crystal, functional, remark, result
P-3m1 BaMg2Bi2(0001) on P63/mmc MoSe2(0001), r2SCAN+rVV10, -, W_sep 0.406 J m-2; shortest interfacial contact distance 2.89 angstrom; dipole potential step across the interface -0.121 eV
tetragonal BaTiO₃ (100) covered by trigonal Nd₂O₂Se (01-11), r2SCAN+rVV10, -, W_sep 1.59 J m-2; shortest interfacial contact distance 1.96 angstrom; dipole potential step across the interface -0.573 eV
B3 AlSb (110) covered by cubic ScPtSb (110), r2SCAN+rVV10, -, W_sep 1.84 J m-2; shortest interfacial contact distance 2.70 angstrom; dipole potential step across the interface 0.0946 eV
tetragonal Ga₂AsP (112) [zincblende (110)] covered by bixbyite Dy₂O₃ (110), r2SCAN+rVV10, -, W_sep 1.55 J m-2; shortest interfacial contact distance 1.90 angstrom; dipole potential step across the interface -2.51 eV
orthorhombic FeSi₂ (110) covered by hexagonal La (0001), r2SCAN+rVV10, this method failed a lab check: work of separation, W_sep 3.74 J m-2
hexagonal NbB₂ (10-11) covered by hexagonal TaS₂ (0001), r2SCAN+rVV10, -, W_sep 1.33 J m-2; shortest interfacial contact distance 2.02 angstrom; work function difference (film minus the substrate) 1.68 eV
orthorhombic Si₂N₂O (110) covered by trigonal La₂O₂S (0001), r2SCAN+rVV10, -, W_sep 2.44 J m-2; shortest interfacial contact distance 1.64 angstrom; dipole potential step across the interface -2.11 eV
tetragonal Ga₂AsP (112) [zincblende (110)] covered by rhombohedral Cs₂O (10-14), r2SCAN+rVV10, -, W_sep 0.625 J m-2; shortest interfacial contact distance 1.78 angstrom; dipole potential step across the interface -2.36 eV
trigonal Ho₂O₂Se (0001) covered by hexagonal WS₂ (0001), r2SCAN+rVV10, -, W_sep 0.36 J m-2; shortest interfacial contact distance 3.10 angstrom; dipole potential step across the interface 0.01 eV
bixbyite Gd₂O₃ (110) covered by cubic LiBr (110), r2SCAN+rVV10, -, W_sep 1.19 J m-2; shortest interfacial contact distance 1.84 angstrom; dipole potential step across the interface 2.87 eV
rhombohedral Sb (0001) covered by tetragonal Cr₅B₃ (112), r2SCAN+rVV10, -, W_sep 2.52 J m-2; shortest interfacial contact distance 2.51 angstrom; work function difference (film minus the substrate) 0.73 eV
Pnma TiSi(001) on P-3m1 HfSe2(0001), r2SCAN+rVV10, this method failed a lab check: work of separation, W_sep 0.83 J m-2
orthorhombic CsPbBr₃ (010) covered by stannite-type Cu₂CdSnTe₄ (101), r2SCAN+rVV10, -, W_sep 0.37 J m-2; shortest interfacial contact distance 2.43 angstrom; dipole potential step across the interface 0.28 eV
bilayer ReSeS, r2SCAN+rVV10, this method failed a lab check: work of separation, work of separation W_sep 0.316 J m-2
Nb-terminated NbB₂ (0001)–Li (110) interface, r2SCAN+rVV10, -, W_sep 2.32 J m-2; W_adh (upper limit 2 × metal surface energy) 1.10 J m-2; contact angle 0 deg; vertical distance across the interface 2.49 angstrom
Li-terminated LiAlO₂ (101)–Al (111) interface, r2SCAN+rVV10, this method failed a lab check: a work of adhesion's change between two substrates, W_sep 0.82 J m-2; W_adh (upper limit 2 × metal surface energy) 0.82 J m-2; contact angle 102 deg